Q: What does r2SCAN give for a-Si0.78Sr0.22O1.339N0.294 (remark: a learned potential made the glass)?
A: The calculated gap with tail states is 3.659 eV.

Q: What does HSE06 give for amorphous 87.6SiO2-12.4Ta2O5 (mol%) (remark: a learned potential made the glass)?
A: The calculated gap with tail states is 5.260 eV.